First-principles data

Al2MgSrZn (Imm2) by DFT-PBEsol -> softest optical mode frequency at q = 0 (negative if unstable) 107.6 1/cm, electron-phonon coupling constant λ 0.279, electron mean free path λ (300 K) 12.65 nm
cubic I6Rb2Te by r2SCAN+rVV10 -> first-order pressure coefficient of the electronic gap -142 meV/GPa, calculated band-gap deformation potential dE_g/d ln V 2.07 eV, calculated derivative of the smallest direct gap with respect to ln V 1.21 eV, inverse volume compressibility 14.5 GPa
Nb5Si3 (100) surface (I4/mcm) by DFT-PBEsol -> γ_surf 2.81 J m⁻²
Al3Np (Pm-3m), +4.5% [110] uniaxial strain by DFT-HSE06 (remark: not the ground state; doubtful) -> softest optical mode frequency at q = 0 (negative if unstable) 143.7 1/cm